r2SCAN meta-GGA gives Cu2Mg(PO4)2 [P1] (at 300 K) a lattice thermal conductivity within one 100 nm grain (a) of 4.6 W/(m K), a lattice thermal conductivity within one 100 nm grain (b) of 3.2 W/(m K) and a lattice thermal conductivity within one 100 nm grain (c) of 4.1 W/(m K).

r2SCAN meta-GGA predicts that Na3RhH6 [Pnma] has an elastic constant (C11) of 58.6 GPa, an elastic constant (C12) of 5.8 GPa, an elastic constant (C13) of 21.5 GPa, an elastic constant (C22) of 65.9 GPa, an elastic constant (C23) of 18.1 GPa and an elastic constant (C33) of 60.1 GPa.